First-principles data

crystal & space group & method & result \\
\hline
Zr3Al2 & P42/mnm & EAM (force field) & unit cell volume (Z = 4) 421.5 Å³ \\
Ti4InMgC2 & P-6m2 & SCAN & unit-cell volume (Z = 1) 121.1 Å³ \\
chalcopyrite silver gallium sulfide & I-42d & MACE-MPA-0 (machine-learned potential) & cell volume (16 atoms) 355.5 Å³ \\
La3Si2 & P4/mbm & PET-OMat (a learned potential that was trained on PBE), at its own relaxed structure and not DFT's & cell volume (Z = 2) 279.8 Å³ \\
Ag2HgGeS4 & I-42m & hybrid DFT (HSE06) & unit cell volume 373.0 Å³; number of atoms in the cell 16 \\
Zn3TeSe2 & Cc & hybrid DFT (HSE06) & conventional cell volume 600.0 Å³; number of formula units Z 4 \\
NaLi2AgI4 & Ama2 & DFT (r2SCAN) & unit cell volume 1156 Å³; number of atoms in the cell 32; volume per atom 36.12 Å³ \\
AuAlTeSe & Pmm2 & PBE+D3(BJ) & unit-cell volume 94.85 Å³; number of atoms in the cell 4 \\
WMoS2Se2 & P3m1 & rev-vdW-DF2 & conventional cell volume 115.4 Å³; number of formula units Z 1; volume per atom 19.23 Å³ \\
1T-rhodium ditelluride & P-3m1 & rVV10 & cell volume 76.65 Å³; number of formula units Z 1 \\
CaAgAs & P63/mmc & DFT (PBEsol) & conventional cell volume (Z = 2) 130.1 Å³ \\
Ni5GeAs2 & Immm & DFT (r2SCAN) & cell volume (Z = 2) 201.9 Å³; volume per atom 12.62 Å³ \\
magnesium bromide & P-3m1 & vdW-DF2 & cell volume (Z = 1) 86.49 Å³; volume per atom 28.83 Å³ \\
cadmium pertechnetate & P-3m1 & r²SCAN+rVV10 & cell volume 162.4 Å³; number of formula units Z 1; volume per atom 14.76 Å³ \\
AlIn2GaPSb3 & Pm & DFT (PBEsol) & cell volume 234.7 Å³; number of formula units Z 1 \\
Ga4AlN5 & R-3m & PET-MAD-S 1.6 (machine-learned potential) & unit-cell volume (hexagonal axes) 274.3 Å³; number of formula units Z 3; volume per atom 9.143 Å³ \\